First-principles data

crystal & symmetry & functional & plasma frequency [eV] & rms Fermi velocity [×10⁵ m/s] & resistivity times mean free path [×10⁻¹⁶ Ω m²] & lowest plasma frequency [eV] & highest plasma frequency [eV] & resistivity times mean free path along best axis [×10⁻¹⁶ Ω m²] \\
\hline
Zr$_2$Zn & I4/mcm & r2SCAN & 2.81 & 2.86 & 19.9 & 2.64 & 3.11 & 19.5 \\
La$_4$Y$_3$Mg & P4/mmm & r2SCAN & 2.70 & 3.21 & 23.4 & 1.26 & 3.19 & 16.9 \\
AgAu$_4$Zn$_7$ & P$\bar{1}$ & r2SCAN & 6.25 & 10.3 & 13.8 & 5.40 & 6.86 & 11.9 \\
La$_2$AgZn$_5$ & Cmcm & r2SCAN & 3.08 & 3.30 & 18.4 & 2.13 & 3.71 & 12.9 \\